First-principles data

According to r²SCAN, the RaAgPoF(1 0 1) surface [P4/nmm] (8.4 Å film) has a surface electron affinity of 1.9 eV.
According to r2SCAN+rVV10, the Ba2TeSe5(0 0 1) surface [Cm] (top layer Te, then BaSe2, from the bulk band edges) has a surface electron affinity of 3.7 eV.
At the r2SCAN+rVV10 level, the BiScSe3(1 0 -1) surface [P21/m] (top layer Se, then Se and Sc, from the bulk band edges) shows a surface electron affinity of 4.5 eV.
At the r²SCAN level, the Y2As4O9(0 1 0) surface [P-1] (top layer O, then Y, from the bulk band edges) shows a surface electron affinity of 2.4 eV.